SrBe2P2O8 in P2_1/c
functional: DFT-r2SCAN
electronic permittivity by r2SCAN: 2.56

Lu2TeO6 in P2_1/c
functional: DFT-r2SCAN
electronic permittivity by r2SCAN: 3.62

rocksalt NaCl
functional: DFT-r2SCAN
electronic permittivity by r2SCAN: 2.42
experimental value: electronic permittivity 2.25 (table mostly at 300 K)

ScAgS2 in R3m
functional: DFT-r2SCAN
electronic permittivity by r2SCAN: 7.53

CaBe2N2 in I4/mcm
functional: DFT-r2SCAN
electronic permittivity by r2SCAN: 4.77

CdNa2GeS4 in I-4
functional: DFT-r2SCAN
electronic permittivity by r2SCAN: 4.23

CaPbC2N4 in R-3m
functional: DFT-r2SCAN
electronic permittivity by r2SCAN: 4.26

ScSI in Pmmn
functional: DFT-r2SCAN
electronic permittivity by r2SCAN: 5.76

TeS2 in C2
functional: DFT-r2SCAN
electronic permittivity by r2SCAN: 9.29

Tl3BiCl6 in P21/c
functional: DFT-r2SCAN
electronic permittivity by r2SCAN: 4.13

Ba2ZnWO6 in Fm-3m
functional: DFT-r2SCAN
electronic permittivity by r2SCAN: 4.54

AuRbF4 in C2/m
functional: DFT-r2SCAN
electronic permittivity by r2SCAN: 2.17